Calculated properties

r²SCAN+D3(BJ) gives ZrPtSSe3 (P3m1) a lowest q = 0 optical phonon frequency ν_opt (minus sign if imaginary) of 27.00 cm-1.
GFN1-xTB (tight binding) predicts that a sheet of WS2 (-1% biaxial strain in its plane) has a lowest q = 0 optical phonon frequency ν_opt (minus sign if imaginary) of 311.6 cm-1.
SevenNet-0 (machine-learned potential) predicts that BaLuFe2O5 (P4/mmm) has a lowest q = 0 optical phonon frequency ν_opt (minus sign if imaginary) of -229.2 cm-1.
r2SCAN meta-GGA predicts that RbO2Cl (Cmcm) ((001) plane strained biaxially by -1%) has a lowest q = 0 optical phonon frequency ν_opt (minus sign if imaginary) of 26.95 cm-1, a one-third of the trace of the high-frequency dielectric tensor of 2.477 and a zero-frequency electronic refractive index (directional average) of 1.574.
DFT (PBEsol) predicts that Bi2O2ClBr (P4mm) has a lowest q = 0 optical phonon frequency ν_opt (minus sign if imaginary) of 68.09 cm-1, a one-third of the trace of the high-frequency dielectric tensor of 6.497, a zero-frequency electronic refractive index (directional average) of 2.549 and a refractive index difference n_e − n_o of -0.354.
GAM predicts that monoclinic NiP2 (C2/c) ((010) plane strained biaxially by +1.5%) has a lowest q = 0 optical phonon frequency ν_opt (minus sign if imaginary) of 125.6 cm-1.
MACE-MPA-0 (machine-learned potential) gives MnCd2Bi3S6 (C2/m) (remark: not the ground state) a lowest q = 0 optical phonon frequency ν_opt (minus sign if imaginary) of -29.18 cm-1.
GFN1-xTB (tight binding) gives InGa3Al2P6 (Pmm2) a lowest q = 0 optical phonon frequency ν_opt (minus sign if imaginary) of 57.93 cm-1.
r2SCAN meta-GGA predicts that Ba2CaNbO6 (C2/m) has a lowest q = 0 optical phonon frequency ν_opt (minus sign if imaginary) of 32.12 cm-1.
MACE-MPA-0 (machine-learned potential) gives VWRhPd (Pmmm) a lowest q = 0 optical phonon frequency ν_opt (minus sign if imaginary) of 98.83 cm-1.
r2SCAN meta-GGA predicts that AlBP2 (P-4m2) ((001) plane strained biaxially by +1%) has a lowest q = 0 optical phonon frequency ν_opt (minus sign if imaginary) of 204.2 cm-1, a Tr(κ_L)/3 at 300 K of 84.38 W/m-K, a lattice thermal conductivity perpendicular to the c axis at 300 K of 90.00 W/m-K, a lattice thermal conductivity parallel to c (300 K) of 73.15 W/m-K and an average κ_L at 300 K (isotopically pure) of 85.76 W/m-K.
DFT (PBEsol) gives β-MgAgSb ((100) plane strained biaxially by +1.5%) a lowest q = 0 optical phonon frequency ν_opt (minus sign if imaginary) of 36.93 cm-1.
PET-OMat-S+D3(BJ) (machine-learned potential) predicts that ordered Mg0.25Hg0.25Zn0.5S (I-42m) has a lowest q = 0 optical phonon frequency ν_opt (minus sign if imaginary) of 50.43 cm-1, a Tr(κ_L)/3 at 300 K of 3.675 W/m-K, a lattice thermal conductivity perpendicular to the c axis at 300 K of 4.093 W/m-K, a lattice thermal conductivity parallel to c (300 K) of 2.839 W/m-K and an average κ_L at 300 K (isotopically pure) of 3.743 W/m-K.
r2SCAN meta-GGA predicts that HfZr2SiO8 (I-42m) (at 15 GPa) has a lowest q = 0 optical phonon frequency ν_opt (minus sign if imaginary) of 141.2 cm-1, a one-third of the trace of the high-frequency dielectric tensor of 4.512, a zero-frequency electronic refractive index (directional average) of 2.124 and a refractive index difference n_e − n_o of -0.066.
DFT (PBEsol) predicts that RbTlPb2Cl6 (R3) (in the unit cell of KTlPb2Cl6) has a lowest q = 0 optical phonon frequency ν_opt (minus sign if imaginary) of 37.67 cm-1.
As measured, C (diamond, Fd-3m) has a thermal conductivity of 2000 W/(m K) (type I). As measured, C (graphite, P63/mmc) has a thermal conductivity of 1960 W/(m K) (in the basal plane, 298 K) and a thermal conductivity of 5.7 W/(m K) (along c, 300 K, pyrolytic graphite). r2SCAN meta-GGA gives lonsdaleite (C) (P6_3/mmc) a lowest q = 0 optical phonon frequency ν_opt (minus sign if imaginary) of 541.2 cm-1, a Tr(κ_L)/3 at 300 K of 1780 W/m-K, a lattice thermal conductivity perpendicular to the c axis at 300 K of 1824 W/m-K, a lattice thermal conductivity parallel to c (300 K) of 1691 W/m-K and an average κ_L at 300 K (isotopically pure) of 2313 W/m-K.